cubic Nb4Tl4O13 (F-43m, cubic), element: O, hole: whole | r2SCAN, with a whole hole (remark: may be 1 to 2 eV off in a magnet with no gap) | first-inflection energy of the oxygen K absorption edge with a full 1s core hole 530.0 eV | position of the first O K-edge XANES peak (full core hole) 530.5 eV | energy of the strongest O K-edge peak (full core hole) 535.1 eV